DFT results

| Formula | Space group | Functional | Remark | Result |
|---|---|---|---|---|
| PdNi2Ge4 | R-3m | HSE06 | - | volume of the unit cell (hexagonal axes, 21 atoms) 317.1 Å³ |
| Ga1 In1 P1 Sb1 | Pmm2, no. 25 | GGA-PBEsol | - | volume of the unit cell 214.3 Å³; number of atoms in the cell 8; volume per atom 26.79 Å³ |
| Li1 Pd4 Zn8 | I4/mmm, no. 139 | r²SCAN | - | volume of the unit cell 405.9 Å³; number of atoms in the cell 26 |
| Ge1 Mg2 O6 Si1 | C2/m, no. 12 | GGA-PBEsol | - | volume of the unit cell 173.4 Å³; number of atoms in the cell 20 |
| B2 AlRu | Pm-3m | vdW-DF3-opt2 | - | volume of the unit cell (2 atoms) 26.71 Å³ |
| Cs1 F6 In1 Zn1 | Imma, no. 74 | r²SCAN | - | volume of the unit cell (36 atoms) 621.0 Å³ |
| NaAgF2 | P63/mmc | PET-MAD-S 1.6 (machine-learned potential) | - | volume of the unit cell (Z = 2) 105.4 Å³ |
| Cd2 Mg1 Te3 | I$\bar{4}$m2, no. 119 | GGA-PBE | - | volume of the unit cell 424.9 Å³; number of atoms in the cell 12 |
| In2O3 | P-3m1 | SevenNet-l3i5 (machine-learned potential) | - | volume of the unit cell 65.99 Å³; number of formula units Z 1 |
| NiCuTe | F-43m | r2SCAN+rVV10 | - | volume of the unit cell 195.8 Å³; number of formula units Z 4; volume per atom 16.32 Å³ |
| Mg2HfSnO6 | P4/mmm | GGA-PBE | - | volume of the unit cell (10 atoms) 132.7 Å³ |
| C1 N2 Nb1 V2 | Amm2, no. 38 | GGA-PBEsol | - | volume of the unit cell (12 atoms) 112.2 Å³ |
| N1 P3 Zn6 | P4$_2$/nmc, no. 137 | r²SCAN | - | volume of the unit cell 666.8 Å³; number of atoms in the cell 40; volume per atom 16.67 Å³ |
| Ca3BN3 | P4/mmm | HSE06 | - | volume of the unit cell 102.9 Å³; number of atoms in the cell 7 |
| CoPt4Cu7 | P2/m | MACE-MPA-0 (machine-learned potential) | - | volume of the unit cell (Z = 1) 159.7 Å³ |
| Ta | Im-3m | r²SCAN | - | volume of the unit cell 36.09 Å³; number of atoms in the cell 2 |
| Ge1 Pb5 Se6 | C2/m, no. 12 | GGA-PBEsol | - | volume of the unit cell 654.3 Å³; number of atoms in the cell 24 |
| Ga3 Sb1 Te2 | P$\bar{3}$m1, no. 164 | optB86b-vdW | - | volume of the unit cell (6 atoms) 148.8 Å³ |
| Al7 Ru1 | P4/mmm, no. 123 | PET-OMat-S (machine-learned potential) | - | volume of the unit cell (8 atoms) 123.4 Å³; volume per atom 15.42 Å³ |
| Na2 Pt1 | P6$_3$/mmc, no. 194 | MACE-MPA-0 (machine-learned potential) | - | volume of the unit cell 128.9 Å³; number of atoms in the cell 6 |
| Ga4TeSe3 | Cm | rev-vdW-DF2 | - | volume of the unit cell (32 atoms) 850.3 Å³; volume per atom 26.57 Å³ |
| Ga2 Tb1 Zn2 | I4/mmm, no. 139 | r²SCAN | - | volume of the unit cell (10 atoms) 179.1 Å³ |
| BaCd2As2 | P-3m1 | r2SCAN+rVV10 | - | volume of the unit cell (15 atoms) 408.6 Å³; volume per atom 27.24 Å³ |
| Al7 Cd1 Ir2 Sr2 | P2/m, no. 10 | GGA-PBEsol | - | volume of the unit cell (Z = 1) 240.7 Å³ |
| S1 Se2 Sn4 Te1 | Cmmm, no. 65 | GGA-PBEsol | - | volume of the unit cell 426.7 Å³; number of formula units Z 2 |
| C3 Hf1 N3 Nb2 Zr3 | P31m, no. 157 | GGA-PBE | - | volume of the unit cell 143.5 Å³; number of formula units Z 1 |
| TlBaO2Br | Cmcm | HSE06 | - | volume of the unit cell 501.2 Å³; number of atoms in the cell 20 |
| Ba3 Pb1 S4 | Pm$\bar{3}$m, no. 221 | r2SCAN+rVV10 | - | volume of the unit cell (Z = 1) 248.4 Å³ |
| Li2 Mg1 Ni4 O8 | C2/m, no. 12 | r²SCAN | - | volume of the unit cell 264.0 Å³; number of atoms in the cell 30; volume per atom 8.800 Å³ |
| Ga1 In4 P2 Sb3 | C2, no. 5 | GGA-PBEsol | doubtful: it relaxed to a cell whose proportions differ from the given one's by over 8% | volume of the unit cell 590.4 Å³; number of formula units Z 2 |
| Ca3 Ga2 Ir1 | Pnma, no. 62 | r²SCAN | - | volume of the unit cell 619.7 Å³; number of formula units Z 4 |
| SrCaSbH | Cmcm | HSE06 | - | volume of the unit cell (16 atoms) 417.1 Å³ |